Simulation summary

Zr3TiN [Pm-3m] by DFT (r2SCAN) → average net Bader charge per Zr atom 0.73 e, average net Bader charge per Ti atom -0.10 e, average net Bader charge per N atom -2.09 e